SnNi2Mg6 (Immm) | r2SCAN | absorption cross section per unit volume of a small sphere in water from 400 to 700 nm: 14 μm²/μm³ | absorption cross section per unit volume of a small sphere in water from 700 to 1350 nm: 4.5 μm²/μm³
Sc4Rh2PtAu (R-3m) | r2SCAN | absorption cross section per unit volume of a small sphere in water from 400 to 700 nm: 27 μm²/μm³ | absorption cross section per unit volume of a small sphere in water from 700 to 1350 nm: 6.4 μm²/μm³
Al11RuCa (C2/m) | r2SCAN | absorption cross section per unit volume of a small sphere in water from 400 to 700 nm: 9.0 μm²/μm³ | absorption cross section per unit volume of a small sphere in water from 700 to 1350 nm: 2.8 μm²/μm³
Sn2InK6 (R-3m) | r2SCAN | absorption cross section per unit volume of a small sphere in water from 400 to 700 nm: 20 μm²/μm³ | absorption cross section per unit volume of a small sphere in water from 700 to 1350 nm: 5.2 μm²/μm³
Ir9ZrSc2 (P4/mmm) | r2SCAN | absorption cross section per unit volume of a small sphere in water from 400 to 700 nm: 13 μm²/μm³ | absorption cross section per unit volume of a small sphere in water from 700 to 1350 nm: 3.5 μm²/μm³
ZrRh5In4 (P4/mmm) | r2SCAN | absorption cross section per unit volume of a small sphere in water from 400 to 700 nm: 16 μm²/μm³ | absorption cross section per unit volume of a small sphere in water from 700 to 1350 nm: 6.6 μm²/μm³
ZnZrHf (Fmmm) | r2SCAN | absorption cross section per unit volume of a small sphere in water from 400 to 700 nm: 15 μm²/μm³ | absorption cross section per unit volume of a small sphere in water from 700 to 1350 nm: 4.2 μm²/μm³
Ca4RhIn (C2/c) | r2SCAN | absorption cross section per unit volume of a small sphere in water from 400 to 700 nm: 32 μm²/μm³ | absorption cross section per unit volume of a small sphere in water from 700 to 1350 nm: 6.0 μm²/μm³
W13Ta3 (Amm2) | r2SCAN | absorption cross section per unit volume of a small sphere in water from 400 to 700 nm: 11 μm²/μm³ | absorption cross section per unit volume of a small sphere in water from 700 to 1350 nm: 4.5 μm²/μm³
Al2Ga5Mg2 (P-1) | r2SCAN | absorption cross section per unit volume of a small sphere in water from 400 to 700 nm: 6.2 μm²/μm³ | absorption cross section per unit volume of a small sphere in water from 700 to 1350 nm: 1.8 μm²/μm³
Ga3RuLa (Pm-3m) | r2SCAN | absorption cross section per unit volume of a small sphere in water from 400 to 700 nm: 14 μm²/μm³ | absorption cross section per unit volume of a small sphere in water from 700 to 1350 nm: 4.9 μm²/μm³
LaRhIrSnP (P4/nmm) | r2SCAN | absorption cross section per unit volume of a small sphere in water from 400 to 700 nm: 15 μm²/μm³ | absorption cross section per unit volume of a small sphere in water from 700 to 1350 nm: 6.3 μm²/μm³